formula, symmetry, method, remark, magnetic moment per formula unit [μB]
Mn2Hf3MoN3, P4/mmm, DFT (r2SCAN), -, 0.00
Mn2FeAl3, #123, DFT (r2SCAN), -, 2.98
HgCr2Se4, #227, r2SCANh, -, 6.00
CaCuPt2O6, #71, r2SCAN+U, -, 0.00
V2SSe3, #25, rev-vdW-DF2, another spin order may be lower, 1.78
Th3RhIr2Sn3, #187, DFT (r2SCAN), -, 0.00
NbV4Ru5, #123, DFT (r2SCAN), -, 0.00
GdRu2SiC, Cmcm, PBE+U, other calculations of this phase find no net moment, 7.09
Y2Nb3FeGe4, #21, DFT-PBEsol, another spin order may be lower, 2.26
LiNiMnO4, #74, DFT (r2SCAN), -, 0.00
LiMo2Al2B2, Cmmm, DFT (r2SCAN), -, 0.00
Ba2CoNiN2, #47, hybrid DFT (HSE06), other calculations of this phase find no net moment, 1.00